With DSH, we obtain for Ta substituting for Zr in BaZrO3 [R-3c] (1 in 6) (remark: doubtful) a total magnetization of the cell of 0.500 Bohr magnetons and a max. atomic spin moment ms of 0.094 Bohr magnetons.